CaNi4Cu (space group F-43m) by r2SCAN meta-GGA => interband ε2 (0.5 eV) 97, interband ε2 (0.75 eV) 60, interband ε2 (1 eV) 44, interband ε2 (1.25 eV) 32, interband ε2 (1.5 eV) 26, interband ε2 (2 eV) 20
AlIn₅Mg₆ (space group Immm) by r2SCAN meta-GGA => interband ε2 (3 eV) 6.5, interband ε2 (5 eV) 1.2
Ga₅Zn₃Ba₂ (space group Ibam) by r2SCAN meta-GGA => interband ε2 (0.5 eV) 68, interband ε2 (0.75 eV) 32, interband ε2 (1 eV) 22, interband ε2 (1.25 eV) 21, interband ε2 (1.5 eV) 19, interband ε2 (2 eV) 20
Co₂Y₃Si₇ (space group Cmmm) by r2SCAN meta-GGA => interband ε2 (3 eV) 18, interband ε2 (5 eV) 10
RbAlSi (space group P4/nmm) by r2SCAN meta-GGA => interband ε2 (3 eV) 18, interband ε2 (5 eV) 7.8
CaAu9Al2 (space group I41/amd) by r2SCAN meta-GGA => interband ε2 (3 eV) 5.0, interband ε2 (5 eV) 5.1
Ni₉CoCr₂ (space group P4/mmm) by r2SCAN meta-GGA => interband ε2 (3 eV) 16, interband ε2 (5 eV) 5.8
GaPtSrBa (space group R3m) by r2SCAN+rVV10 => interband ε2 (3 eV) 3.0, interband ε2 (5 eV) 3.2
IrCaSb (space group Pnma) by r2SCAN meta-GGA => interband ε2 (0.5 eV) 61, interband ε2 (0.75 eV) 37, interband ε2 (1 eV) 26, interband ε2 (1.25 eV) 18, interband ε2 (1.5 eV) 14, interband ε2 (2 eV) 8.8
Al₄Mg₃Ge₂ (space group P6̄2m) by r2SCAN meta-GGA => interband ε2 (3 eV) 22, interband ε2 (5 eV) 4.0
BaY2Si6 (space group P6/mmm) by r2SCAN meta-GGA => interband ε2 (3 eV) 7.3, interband ε2 (5 eV) 8.8
Ga₄IrSc (space group Cmcm) by r2SCAN meta-GGA => interband ε2 (0.5 eV) 49, interband ε2 (0.75 eV) 47, interband ε2 (1 eV) 37, interband ε2 (1.25 eV) 33, interband ε2 (1.5 eV) 31, interband ε2 (2 eV) 25
RhNd₂Si₃ (space group P6/mmm) by r2SCAN meta-GGA => interband ε2 (0.5 eV) 44, interband ε2 (0.75 eV) 25, interband ε2 (1 eV) 23, interband ε2 (1.25 eV) 17, interband ε2 (1.5 eV) 17, interband ε2 (2 eV) 17
Zr₃GeC (space group Cmcm) by r2SCAN meta-GGA => interband ε2 (3 eV) 13, interband ε2 (5 eV) 9.6
Au₄Cu₅Ni (space group P4/mmm) by r2SCAN meta-GGA => interband ε2 (3 eV) 7.4, interband ε2 (5 eV) 5.0
IrRhSrP₂ (space group I4̄m2) by r2SCAN meta-GGA => interband ε2 (0.5 eV) 18, interband ε2 (0.75 eV) 14, interband ε2 (1 eV) 14, interband ε2 (1.25 eV) 17, interband ε2 (1.5 eV) 15, interband ε2 (2 eV) 10
Au₃AgPd₂ (space group P4/mmm) by r2SCAN meta-GGA => interband ε2 (3 eV) 10, interband ε2 (5 eV) 4.9
YPd4In6 (space group I-42m) by r2SCAN meta-GGA => interband ε2 (3 eV) 13, interband ε2 (5 eV) 5.9
La3Zn2Ga (space group P4/mmm) by r2SCAN meta-GGA => interband ε2 (3 eV) 8.8, interband ε2 (5 eV) 6.0
Tc₃Nb₂Zr (space group P4/mmm) by r2SCAN meta-GGA => interband ε2 (0.5 eV) 23, interband ε2 (0.75 eV) 16, interband ε2 (1 eV) 14, interband ε2 (1.25 eV) 18, interband ε2 (1.5 eV) 21, interband ε2 (2 eV) 49
SrIrPtGa2 (space group P4/nmm) by r2SCAN meta-GGA => interband ε2 (3 eV) 10, interband ε2 (5 eV) 4.3
Al₂ZnPt₈ (space group C2/m) by r2SCAN meta-GGA => interband ε2 (0.5 eV) 85, interband ε2 (0.75 eV) 57, interband ε2 (1 eV) 44, interband ε2 (1.25 eV) 42, interband ε2 (1.5 eV) 35, interband ε2 (2 eV) 25
MgAuZn (space group P63/mmc) by r2SCAN meta-GGA => interband ε2 (3 eV) 9.6, interband ε2 (5 eV) 3.3
ZnCoLa₂Sb (space group P4/mmm) by r2SCAN+rVV10 => interband ε2 (3 eV) 17, interband ε2 (5 eV) 8.1